Simulation summary

Task: estimate the LDA result for ScAlN2 [P4/mmm].
Answer: unit cell volume (4 atoms) 38.85 Å³ and volume per atom 9.713 Å³

Task: estimate the PBE result for RuSSb [P2$_1$/c, #14].
Answer: unit cell volume (Z = 4) 225.4 Å³

Task: estimate the HSE06 result for Se$_2$Sr [Pnnm, #58].
Answer: unit cell volume 201.8 Å³ and number of atoms in the cell 6

Q: What does MS2 give for Sm2Mn3Sb4S12 [C2/m]?
A: The unit cell volume (42 atoms) is 908.9 Å³.

Q: What does PBEsol give for CoFePd [I4mm, #107]?
A: The unit cell volume (6 atoms) is 74.31 Å³.

Task: estimate the r2SCAN+rVV10 result for GaI$_4$La [C2/m, #12].
Answer: unit cell volume (Z = 2) 513.2 Å³

Q: What does r2SCAN+D3(BJ) give for NbSi$_4$Ti$_3$ [Pmmm, #47]?
A: The unit cell volume (8 atoms) is 115.5 Å³ and the volume per atom is 14.44 Å³.

Q: What does r2SCAN0 give for Ba$_2$O$_{18}$Te$_3$V$_4$ [C2/c, #15]?
A: The unit cell volume is 1636 Å³, the number of formula units Z is 4 and the volume per atom is 15.15 Å³.

Q: What does PBEsol+D3(BJ) give for orthorhombic SiS2 [Ibam] (remark: doubtful: it relaxed to a cell whose proportions differ from the given one's by over 8%)?
A: The unit cell volume is 264.2 Å³ and the number of formula units Z is 4.

Q: What does PBEsol give for CuTe$_6$Zn$_5$ [P3m1, #156]?
A: The unit cell volume is 337.9 Å³ and the number of formula units Z is 1.

Task: estimate the PBEsol result for NiPdPt$_2$Zr$_4$ [Pm, #6].
Answer: unit cell volume 144.5 Å³, number of atoms in the cell 8 and volume per atom 18.06 Å³

Task: estimate the r2SCAN+U+rVV10 result for Ni$_2$O$_5$Sn [P2/c, #13].
Answer: unit cell volume 331.8 Å³ and number of formula units Z 4

Q: What does r2SCAN give for Pd3Ag [Cmmm]?
A: The unit cell volume is 123.9 Å³ and the number of atoms in the cell is 8.

Task: estimate the PBEsol result for CsN$_4$RbV$_2$ [F-43m, #216].
Answer: unit cell volume (32 atoms) 561.6 Å³

Q: What does PET-OMAD-S (machine-learned potential) give for BCaLa$_2$Sn [C2/m, #12]?
A: The unit cell volume (10 atoms) is 276.7 Å³ and the volume per atom is 27.67 Å³.

Task: estimate the r2SCAN+SOC result for Ga13C2 [R-3m].
Answer: unit cell volume (hexagonal axes, 45 atoms) 873.8 Å³ and volume per atom 19.42 Å³